PBEsol+DMFT run on CrIr3 in No. 59, (001) surface, 9.3 Å film finished: electronic specific-heat coefficient γ = 18.040 mJ/(mol K²)
PBEsol+DMFT run on Bi8PdRh2Zn in No. 139 finished: electronic specific-heat coefficient γ = 12.31 mJ/(mol K²)
PBEsol+DMFT run on B2 ruthenium monoaluminide (RuAl) in No. 221, -4.5% uniaxial strain along [111], other dimensions held finished: electronic specific-heat coefficient γ = 4.132 mJ/(mol K²)
PBEsol+DMFT run on TiZrSb in I4/mmm finished: electronic specific-heat coefficient γ = 10.965 mJ/(mol K²)
PBEsol+DMFT run on RbRuO3 in R-3m, on the lattice of KRuO3 finished: electronic specific-heat coefficient γ = 7.345 mJ/(mol K²)
PBEsol+DMFT run on MgFeGa in I4mm (remark: not the ground state) finished: electronic specific-heat coefficient γ = 20.856 mJ/(mol K²)
PBEsol+DMFT run on CoFeZr4 in No. 97 finished: electronic specific-heat coefficient γ = 16.218 mJ/(mol K²)
PBEsol+DMFT run on Mo2Al3 in I4/mmm, at 4.5 GPa finished: electronic specific-heat coefficient γ = 6.640 mJ/(mol K²)
PBEsol+DMFT run on V2Al3Zn3 in C222 finished: electronic specific-heat coefficient γ = 25.152 mJ/(mol K²)
PBEsol+DMFT run on TiNbGaC in P-6m2 finished: electronic specific-heat coefficient γ = 3.104 mJ/(mol K²)
PBEsol+DMFT run on Nb5Mn in P4/mmm finished: electronic specific-heat coefficient γ = 15.102 mJ/(mol K²)
PBEsol+DMFT run on Co2TaTe3 in No. 11 finished: electronic specific-heat coefficient γ = 32.124 mJ/(mol K²)